Simulation summary

Sr2Fe2O5 (P4/mmm)
functional: r2SCAN+U
calculated density: 5.20 g/cc
formation energy with respect to competing phases: 34 meV/atom

iron(III) tantalate (#109)
functional: r2SCAN+rVV10
calculated density: 7.57 g/cc
formation energy with respect to competing phases: 17 meV/atom
energy of cohesion: 6.64 eV/atom

SrAgP (#187)
functional: HSE06
calculated density: 5.28 g/cc
formation energy with respect to competing phases: 49 meV/atom

black orthorhombic cesium lead iodide
functional: r2SCAN
calculated density: 5.14 g/cc
formation energy with respect to competing phases: -20 meV/atom
energy of cohesion: 2.66 eV/atom